Computed values

Task: estimate the r²SCAN+U+rVV10 result for Co1 Mo1 O6 Te1 (P2₁2₁2).
Answer: quadrupole coupling size (Mo) 4.71 MHz, highest NQR line (Mo) 1.33 MHz, field gradient Vzz (Te) -50.7 ×10²¹ V/m² and field gradient's asymmetry (Te) 0.62

Task: estimate the r2SCAN result for Cl6 Cs1 Hg1 Sc1 (P312).
Answer: shear modulus (Hill average) 4.65 GPa, Young's modulus (Hill average) 12.74 GPa, elastic constant C11 28.51 GPa, elastic constant C12 17.19 GPa and elastic constant C13 12.18 GPa

Task: estimate the HSE06 + SOC result for a Si₀.₇₅Ge₀.₂₅/silicon heterostructure, strained to Si (110).
Answer: electron barrier from the first layer into the second -0.060 eV, hole barrier from the first layer into the second 0.276 eV, calculated first layer's gap 0.907 eV and calculated second layer's gap 1.123 eV
In experiments on the interface of Si with Si0.75Ge0.25, the conduction band offset is 0 eV (in size, film, strained, on unstrained Si (y = 0), error 60 meV, in situ x-ray photoemission) and the valence band offset is 180 meV (Si0.75Ge0.25's edge is the higher, film, strained, on unstrained Si (y = 0), error 60 meV, in situ x-ray photoemission).

Task: estimate the r²SCAN-L result for TiVSi2C4 (Pm).
Answer: volume 11.3 Å³ per atom

Q: What does r²SCAN with HSE06 band edges give for K on Ba's site in Ba3ZnPtO6 (R-3c) (in the growth that favours it most) (remark: further charges may be stable)?
A: The formation energy with Fermi level at valence band top (charge -1) is 1.22 eV.

Q: What does r2SCAN give for Ca3 Fe3 N5 (P1)?
A: The density is 4.14 g/cm³, the energy above competing phases is 64 meV/atom and the cohesive energy is 4.68 eV/atom.

Task: estimate the PBEsol result for C2 Co6 Ga1 Mg1 (Fm3̄m).
Answer: bulk modulus 237 GPa

Q: What does r²SCAN+U give for Fe1 Ga1 Mn2 O6 (P1)?
A: The elastic constant (C11) is 337 GPa, the elastic constant (C12) is 154 GPa, the elastic constant (C13) is 127 GPa, the elastic constant (C22) is 307 GPa, the elastic constant (C23) is 132 GPa and the elastic constant (C33) is 300 GPa.